First-principles data

SrUO4 (Pbcm) (at 300 K) was studied in r2SCAN, where its frequency at 50% cumulative lattice thermal conductivity for 100 nm grains equals 76 cm^-1 and its frequency at 90% cumulative lattice thermal conductivity for 100 nm grains equals 492 cm^-1.

strontium gallium tantalate (C2/m) (at 300 kelvin) was studied in r2SCAN, where its frequency at 50% cumulative lattice thermal conductivity for 100 nm grains equals 144 cm^-1 and its frequency at 90% cumulative lattice thermal conductivity for 100 nm grains equals 354 cm^-1.

nickel titanium oxide (NiTi₂O₅) (Cmcm) (at 600 kelvin) was studied in r²SCAN+U, where its frequency at 50% cumulative lattice thermal conductivity for 100 nm grains equals 96 cm^-1 and its frequency at 90% cumulative lattice thermal conductivity for 100 nm grains equals 388 cm^-1.

Within r2SCAN, AuGeS (Pmn2₁) (at 300 kelvin) is found to have a frequency at 50% cumulative lattice thermal conductivity for 100 nm grains of 51 cm^-1 and a frequency at 90% cumulative lattice thermal conductivity for 100 nm grains of 146 cm^-1.

MnHfO4 (P2/c) (at 300 K) was studied in r²SCAN+U, where its frequency at 50% cumulative lattice thermal conductivity for 100 nm grains equals 114 cm^-1 and its frequency at 90% cumulative lattice thermal conductivity for 100 nm grains equals 396 cm^-1.

As₂TeSe₂ (C2/m) (at 300 kelvin) was studied in r²SCAN+rVV10, where its frequency at 50% cumulative lattice thermal conductivity for 100 nm grains equals 44 cm^-1 and its frequency at 90% cumulative lattice thermal conductivity for 100 nm grains equals 106 cm^-1.

Within r2SCAN, RuMgLaSrO₆ (Pc) (at 600 kelvin) is found to have a frequency at 50% cumulative lattice thermal conductivity for 100 nm grains of 59 cm^-1 and a frequency at 90% cumulative lattice thermal conductivity for 100 nm grains of 323 cm^-1.

Within r2SCAN, gadolinium cadmium aluminum sulfide (Gd₃CdAlS₇) (P6₃) (at 300 kelvin) is found to have a frequency at 50% cumulative lattice thermal conductivity for 100 nm grains of 38 cm^-1 and a frequency at 90% cumulative lattice thermal conductivity for 100 nm grains of 109 cm^-1.

schafarzikite-type zinc antimonite (at 300 kelvin) was studied in r2SCAN, where its frequency at 50% cumulative lattice thermal conductivity for 100 nm grains equals 60 cm^-1 and its frequency at 90% cumulative lattice thermal conductivity for 100 nm grains equals 333 cm^-1.

scandium carbodiimide (R-3c) (at 300 kelvin) was studied in r2SCAN, where its frequency at 50% cumulative lattice thermal conductivity for 100 nm grains equals 92 cm^-1.

perite (BiPbO₂Cl) (at 300 kelvin) was studied in r2SCAN, where its frequency at 50% cumulative lattice thermal conductivity for 100 nm grains equals 52 cm^-1 and its frequency at 90% cumulative lattice thermal conductivity for 100 nm grains equals 319 cm^-1.

Within r²SCAN+rVV10, Ba3SeS2 (Immm) (at 300 K) is found to have a frequency at 50% cumulative lattice thermal conductivity for 100 nm grains of 58 cm^-1 and a frequency at 90% cumulative lattice thermal conductivity for 100 nm grains of 102 cm^-1.

Be₂Er₂GeO₇ (P-42₁m) (at 600 kelvin) was studied in r2SCAN, where its frequency at 50% cumulative lattice thermal conductivity for 100 nm grains equals 59 cm^-1 and its frequency at 90% cumulative lattice thermal conductivity for 100 nm grains equals 413 cm^-1.

Within r2SCAN, europium hydride chloride (P4/nmm) (at 300 kelvin) is found to have a frequency at 50% cumulative lattice thermal conductivity for 100 nm grains of 68 cm^-1 and a frequency at 90% cumulative lattice thermal conductivity for 100 nm grains of 115 cm^-1.

CsBiZnTe3 (Cmcm) (at 300 K) was studied in r²SCAN+rVV10, where its frequency at 50% cumulative lattice thermal conductivity for 100 nm grains equals 32 cm^-1 and its frequency at 90% cumulative lattice thermal conductivity for 100 nm grains equals 89 cm^-1.

yttrium gold tin sulfide (YAuSnS₃) (Pnma) (at 600 kelvin) was studied in r2SCAN, where its frequency at 50% cumulative lattice thermal conductivity for 100 nm grains equals 32 cm^-1 and its frequency at 90% cumulative lattice thermal conductivity for 100 nm grains equals 141 cm^-1.

Within r²SCAN+rVV10, Sr₃AsN (Pnma) (at 300 kelvin) is found to have a frequency at 50% cumulative lattice thermal conductivity for 100 nm grains of 76 cm^-1 and a frequency at 90% cumulative lattice thermal conductivity for 100 nm grains of 326 cm^-1.

thallium actinium iodide (TlAcI) (R-3m) (at 600 kelvin) was studied in r²SCAN+rVV10, where its frequency at 50% cumulative lattice thermal conductivity for 100 nm grains equals 28 cm^-1 and its frequency at 90% cumulative lattice thermal conductivity for 100 nm grains equals 87 cm^-1.

Within r2SCAN, zinc selenogallate (P-42m) (at 300 kelvin) is found to have a frequency at 50% cumulative lattice thermal conductivity for 100 nm grains of 57 cm^-1 and a frequency at 90% cumulative lattice thermal conductivity for 100 nm grains of 120 cm^-1.

kotoite-type trimagnesium diborate (at 300 kelvin) was studied in r2SCAN, where its frequency at 50% cumulative lattice thermal conductivity for 100 nm grains equals 152 cm^-1 and its frequency at 90% cumulative lattice thermal conductivity for 100 nm grains equals 282 cm^-1.

K2CoS2 (Ibam) (at 300 K) was studied in r²SCAN+rVV10, where its frequency at 50% cumulative lattice thermal conductivity for 100 nm grains equals 53 cm^-1 and its frequency at 90% cumulative lattice thermal conductivity for 100 nm grains equals 124 cm^-1.

Within r2SCAN, Ba2Hf7O16 (R-3) (at 600 K) is found to have a frequency at 50% cumulative lattice thermal conductivity for 100 nm grains of 68 cm^-1 and a frequency at 90% cumulative lattice thermal conductivity for 100 nm grains of 235 cm^-1.

L10 PdMn (at 300 kelvin) was studied in r2SCAN, where its frequency at 50% cumulative lattice thermal conductivity for 100 nm grains equals 118 cm^-1 and its frequency at 90% cumulative lattice thermal conductivity for 100 nm grains equals 183 cm^-1.

In₂AgSbTe₂ (I-4m2) (at 300 kelvin) was studied in r²SCAN+rVV10, where its frequency at 50% cumulative lattice thermal conductivity for 100 nm grains equals 37 cm^-1 and its frequency at 90% cumulative lattice thermal conductivity for 100 nm grains equals 80 cm^-1.